Calculated properties

At the r²SCAN+U+rVV10 level, TiNpCl6 (C2/m, No. 12) shows a [101]-direction electron mass of 0.67 m_e, an effective mass mn* for electrons 2° away from [10−1] of 5.6 m_e and an electron m* (∥ b) of 6.8 m_e.

According to r2SCAN, an I_Cl center (site 1 of 2) in SnPbAg2Cl6 (R3, No. 146) (site fraction 1/24) has an energy of substitution of 0.73 eV.

At the r²SCAN + spin-orbit coupling level, BeCdTe2 (Pmn21, No. 31) shows an intrinsic Seebeck coefficient at 900 K with DOS scattering of -334 μV/K.

According to r²SCAN+rVV10 with HSE06 band edges, a Se_i center in BiYSe3 (P21/m, No. 11) (remark: further charges may be stable) has an E_ZPL (electron capture, initial charge -1) of 0.98 eV, a lattice relaxation energy for electron capture by the -1 charge state of 0.81 eV, a ⟨ħω⟩ (e⁻ capture, initial q = -1) of 14 meV, a lower bound on the HR factor for electron capture at charge -1 of 59.1 and a configuration-coordinate crossing-point barrier for electron capture by the -1 charge state of 0.01 eV.

According to r²SCAN+U+rVV10, Fe2TcCl8 (C2/m) has a maximum spin moment within an atomic sphere of 3.46 μ_B.

According to PET-OMat-S (machine-learned potential), Al5InP3Sb3 (P3m1, No. 156) ((0001) in-plane biaxial strain of -0.8%) has an atomic volume of 25.8 Å³ per atom.

According to RPBE, the (40-1) surface of Sn2Cu2Ca (C2/m, No. 12) (remark: on (40−1), next to Cu) has a DFT-RPBE H2 dissociation barrier starting from the gas-phase molecule of 1.05 eV, a RPBE energy of the H2 dissociation transition state relative to the gas-phase molecule and clean surface of 1.05 eV and a final-state energy EFS for H2 dissociation (adjacent fragments, RPBE) of 0.78 eV.

At the r2SCAN level, CoMn3B2 (Fmm2) shows a lowest zone-center optical phonon frequency (negative if imaginary) of -97.98 cm-1.

At the r2SCAN level, AuCo2Hf3 (P4/mmm, No. 123) shows a dNN(Hf–Co) of 2.75 Å and a dNN(Hf–Au) of 2.94 Å.

At the r2SCAN level, PdAgK2F6 (Fm-3m, No. 225) shows an Im ε_inter at ħω = 0.5 eV of 7.6, an Im ε_inter at ħω = 0.75 eV of 1.5, an Im ε_inter at ħω = 1 eV of 1.1, an Im ε_inter at ħω = 1.25 eV of 1.4, an Im ε_inter at ħω = 1.5 eV of 1.0 and an Im ε_inter at ħω = 2 eV of 0.40.

According to r2SCAN, YAlCO (P63mc) has a root-mean-square displacement of Y along one axis at 0 K of 0.035 Å, a root-mean-square displacement of Al along one axis at 0 K of 0.045 Å, a root-mean-square displacement of C along one axis at 0 K of 0.054 Å and a root-mean-square displacement of O along one axis at 0 K of 0.053 Å.

At the HSE06 level, Ra2PoO4 (I4/mmm, No. 139) shows a calculated lowest direct bandgap of 0.94 eV, a bandgap calculated with spin–orbit coupling (SOC) of 0.19 eV and a calculated minimum vertical band gap in the presence of SOC of 0.19 eV.

At the r2SCAN level, A15 GaNb3 shows a Nb 4d partial density of states at the Fermi level per eV per Nb atom of 1.72, a Ga 4s partial density of states at the Fermi level per eV per Ga atom of 0.048 and a Ga 4p partial density of states at the Fermi level per eV per Ga atom of 0.49.

According to r2SCAN, Na9NTe3 (Pm-3m, No. 221) has an atomic volume of 25.6 Å³ per atom.

Measurements on FeO2H (Cmcm) find a density of 3.97 g/cm³ (lepidocrocite, calculated from lattice constants, X-ray cell). According to r²SCAN+U, γ-iron(III) oxyhydroxide (Cmcm, No. 63) has a distance to the convex hull of 60 meV/atom and a mass density of 4.19 g/cm3.

According to r²SCAN+rVV10 with HSE06 band edges, the P63mc GaN (11-20)/R-3m La2GeI2 (0001) heterointerface has a valence-band edge of the film above that of the substrate of -0.951 eV and a conduction-band edge of the film above that of the substrate of 1.61 eV.